Simulation summary

Within r²SCAN, Mg6Pt2Ga (space group Immm, orthorhombic) is found to have an average volume of magnesium atoms by Bader partitioning of 8.1 Å³, an average volume of platinum atoms by Bader partitioning of 43.5 Å³ and an average volume of gallium atoms by Bader partitioning of 41.1 Å³.
Within GGA-PBEsol, SrZrAg2 (space group P4/mmm, tetragonal) is found to have a volume per atom of 23 Å3/atom.
Within r2SCAN with HSE06 band edges, Pt3Sn on InGaP2(001) (remark: this method failed its lab check) is found to have a barrier height ΦBn of 0.82 eV and a barrier height ΦBp of 0.92 eV.
Within r²SCAN, Sc2RhGa8 (space group P4/mmm, tetragonal) is found to have an average volume of scandium atoms by Bader partitioning of 11.3 Å³, an average volume of rhodium atoms by Bader partitioning of 19.1 Å³ and an average volume of gallium atoms by Bader partitioning of 17.9 Å³.